We ran DFT (r2SCAN) on PrVO$_{4}$ (I4$_{1}$/amd, #141) and found that its C$_{V}$,m at 50 K is 19.2 J/(mol K), its C$_{V}$,m at 100 K is 52.8 J/(mol K), its C$_{V}$,m at 200 K is 91.8 J/(mol K), its C$_{V}$,m at 298 K is 111.6 J/(mol K), its C$_{V}$,m at 600 K is 136.2 J/(mol K) and its C$_{V}$,m at 1000 K is 144.6 J/(mol K). We ran r2SCAN+U on Ba$_{4}$NdMn$_{3}$O$_{12}$ (R-3m, #166) and found that its C$_{V}$,m at 50 K is 106 J/(mol K), its C$_{V}$,m at 100 K is 212 J/(mol K), its C$_{V}$,m at 200 K is 344 J/(mol K), its C$_{V}$,m at 298 K is 410 J/(mol K), its C$_{V}$,m at 600 K is 472 J/(mol K) and its C$_{V}$,m at 1000 K is 488 J/(mol K).